{"compound": "hexagonal niobium nickel germanide NbNiGe", "space_group": "P63mc, no. 186", "system": "using the ZrNiGe cell parameters", "method": "PBEsol", "resistivity times mean free path, ρλ (along c) [10⁻¹⁶ Ω m²]": 9.409}
{"compound": "tetragonal Au3Al intermetallic", "space_group": "P4/mmm, no. 123", "method": "PBEsol", "resistivity times mean free path, ρλ (along c) [10⁻¹⁶ Ω m²]": 8.957}
{"compound": "RuCo2Al3", "space_group": "P4/mmm", "method": "r2SCAN", "resistivity times mean free path, ρλ (along c) [10⁻¹⁶ Ω m²]": 20.37}
{"compound": "trigonal yttrium hafnium arsenide Y2HfAs3", "space_group": "P-3m1, no. 164", "system": "using the Y2HfP3 cell parameters", "method": "PBEsol", "resistivity times mean free path, ρλ (along c) [10⁻¹⁶ Ω m²]": 32.91}
{"compound": "Nb2TaMo2", "space_group": "I4/mmm", "method": "r2SCAN", "resistivity times mean free path, ρλ (along c) [10⁻¹⁶ Ω m²]": 7.453}
{"compound": "tetragonal SrPt2In2 intermetallic", "space_group": "I4/mmm, no. 139", "method": "r2SCAN", "resistivity times mean free path, ρλ (along c) [10⁻¹⁶ Ω m²]": 15.08}
{"compound": "tetragonal ScNbSn intermetallic", "space_group": "P4/nmm, no. 129", "method": "PBEsol", "resistivity times mean free path, ρλ (along c) [10⁻¹⁶ Ω m²]": 13.34}
{"compound": "Nb2Co", "space_group": "I4/mcm", "method": "PBEsol", "resistivity times mean free path, ρλ (along c) [10⁻¹⁶ Ω m²]": 11.71}
{"compound": "tetragonal CaLu2Ru intermetallic", "space_group": "P4/mmm, no. 123", "system": "using the CaY2Ru cell parameters", "method": "r2SCAN", "resistivity times mean free path, ρλ (along c) [10⁻¹⁶ Ω m²]": 14.93}